According to r2SCAN+rVV10, NaInTe2 in I4/mcm has a cell volume V (16 atoms) of 493.4 Å³.
At the r2SCAN+rVV10 level, Rb3SbO4 in I-42m shows a cell volume V of 386.7 Å³ and a number of formula units Z of 2.
At the PET-MAD-S 1.6 (machine-learned potential) level, LaRh2Ge2 in I4/mmm shows a unit-cell volume (10 atoms) of 186.6 Å³.
At the DFT-r2SCAN level, YGa2Ge2 in R-3m shows a unit cell volume (hexagonal axes) of 646.2 Å³ and a number of formula units Z of 6.
At the DFT-r2SCAN level, CsLi2VO4 in Imm2 shows a volume of the conventional unit cell (16 atoms) of 293.3 Å³.
According to mBEEF, Ta2WCo in Fm-3m has a unit-cell volume of 245.0 Å³, a number of atoms in the cell of 16 and a volume per atom of 15.31 Å³.
At the DFT (LDA) level, ordered In0.5Ga0.5N in Pmn2_1 shows a unit cell volume of 104.7 Å³ and a number of atoms in the cell of 8.
At the DFT-HSE06 level, Nb2GaC MAX phase in P63/mmc shows a volume of the unit cell of 114.3 Å³ and a number of atoms in the cell of 8.
At the DFT (LDA) level, Rh4Pt2Be5 in I4mm shows a unit cell volume (22 atoms) of 235.6 Å³.
According to r2SCAN+rVV10, MgGa2Al4SiN8 in Pm has a unit-cell volume of 170.6 Å³ and a number of atoms in the cell of 16.
At the DFT-PBEsol level, HgZn2Te3 in C2221 shows a unit cell volume of 717.6 Å³ and a number of atoms in the cell of 24.
According to r2SCAN+D3(BJ), Hf2SiS6 in P-31m has a volume of the unit cell (Z = 1) of 191.8 Å³ and a volume per atom of 21.31 Å³.
At the r2SCAN+rVV10 level, michenerite (BiPdTe) shows a volume of the unit cell (12 atoms) of 299.0 Å³.
According to DFT-r2SCAN, Ba7SrPb4Ti4O24 in P-43m has a unit-cell volume of 561.6 Å³ and a number of atoms in the cell of 40.
According to DFT-PBEsol, CuRuRhNiAl4 in Pmm2 has a conventional cell volume (8 atoms) of 102.3 Å³.
According to DFT-PBEsol, zinc(II) selenide (ZnSe) has a unit cell volume of 178.7 Å³ and a number of formula units Z of 4.
At the DFT-r2SCAN level, YInAlN3 in P3m1 shows a unit cell volume (6 atoms) of 71.05 Å³.
According to PET-MAD-S 1.6+D3(BJ) (machine-learned potential), Cd4TeSe3 in P-43m has a unit-cell volume of 239.0 Å³ and a number of formula units Z of 1.
According to r2SCAN+D4, Zr3Te4 in P-3m1 has a volume of the conventional unit cell of 187.5 Å³, a number of atoms in the cell of 7 and a volume per atom of 26.79 Å³.
At the DFT-r2SCAN level, PtPdCo6Si4 in Pm shows a unit cell volume (Z = 1) of 138.4 Å³ and a volume per atom of 11.54 Å³.
According to DFT-r2SCAN, Ti3C2P in P6_3/mmc has a unit-cell volume (Z = 2) of 141.0 Å³ and a volume per atom of 11.75 Å³.
According to DFT-PBE, Cr23C6-type Sc2Ni21B6 has a unit cell volume of 1173 Å³, a number of atoms in the cell of 116 and a volume per atom of 10.11 Å³.
According to DFT-PBEsol, RbYSn2O6 in I-42m has a cell volume of 260.8 Å³ and a number of atoms in the cell of 20.
At the DFT-r2SCAN level, ZnW3N6 in P63/mmc shows a volume of the conventional unit cell (20 atoms) of 192.8 Å³.
At the DFT-r2SCAN level, Sc2Rh5ZnB2 in P4/mbm shows a unit cell volume (20 atoms) of 261.4 Å³ and a volume per atom of 13.07 Å³.
According to DFT-r2SCAN, Ir2ZnSi in Fm-3m has a cell volume of 209.6 Å³, a number of atoms in the cell of 16 and a volume per atom of 13.10 Å³.
At the DFT-r2SCAN level, ordered In0.4Ga0.6As in Imm2 shows a cell volume V (20 atoms) of 498.8 Å³.
At the DFT-PBEsol level, Cr2Ir2Co2GaSi in P-4m2 shows a cell volume V (Z = 1) of 99.02 Å³ and a volume per atom of 12.38 Å³.
At the DFT-r2SCAN level, K3LaSb2 in I-42d shows a unit cell volume (24 atoms) of 1038 Å³ and a volume per atom of 43.23 Å³.
At the DFT-PBEsol level, Zn4SSe2Te in C2/m shows a unit cell volume (16 atoms) of 302.9 Å³ and a volume per atom of 18.93 Å³.
At the DFT-r2SCAN level, Cs2Na2LiBr5 in C2/m shows a cell volume V of 674.1 Å³, a number of atoms in the cell of 20 and a volume per atom of 33.71 Å³.
At the DFT-PBEsol level, CrMo3 in Fm-3m shows a unit cell volume (16 atoms) of 229.8 Å³.